Computed values

1. Ni6Gd3Si2 (Im-3m): DFT-r2SCAN net spin moment 0.00 μ_B/atom
2. VLi5O4 (P-1): r²SCAN+U conduction-band effective mass 19.00 m0
3. β-Si3N4 (P63/m), O on N's site: DFT-r2SCAN metastable ε(+/0) − E_v 3.44 eV
4. Al4FeHf3 (P4/mmm): PET-OMat-S (machine-learned potential) softest optical mode frequency at q = 0 (negative if unstable) 65.75 cm^-1